{"formula": "MgCd2Hg2Te5", "sg": "R3m", "xc": "HSE06", "unit cell volume (hexagonal axes) [Å³]": 1050, "number of formula units Z": 3, "volume per atom [Å³]": 35.02}
{"formula": "HfCrN2", "sg": "P-6", "xc": "PET-OMat-S (machine-learned potential)", "remark": "not the ground state", "unit cell volume (Z = 3) [Å³]": 128.4, "volume per atom [Å³]": 10.70}
{"formula": "MgSc3Ru6Ni2", "sg": "R3m", "xc": "PET-OMat-S (machine-learned potential)", "unit cell volume (hexagonal axes) [Å³]": 562.0, "number of formula units Z": 3}
{"formula": "Sn3O2(OH)2", "sg": "P-421c", "xc": "r²SCAN+rVV10", "unit cell volume [Å³]": 549.7, "number of atoms in the cell": 36}
{"formula": "LaSc3N4", "sg": "P-43m", "xc": "r²SCAN+rVV10", "unit cell volume (8 atoms) [Å³]": 128.7, "volume per atom [Å³]": 16.09}
{"formula": "wurtzite LiCl", "xc": "r²SCAN+rVV10", "unit cell volume (4 atoms) [Å³]": 80.36}
{"formula": "FeAu7", "sg": "Fm-3m", "xc": "PET-OMat-S (machine-learned potential)", "remark": "not the ground state", "unit cell volume (32 atoms) [Å³]": 557.8, "volume per atom [Å³]": 17.43}
{"formula": "FeCo3Au3", "sg": "Cm", "xc": "r²SCAN", "unit cell volume [Å³]": 198.7, "number of atoms in the cell": 14}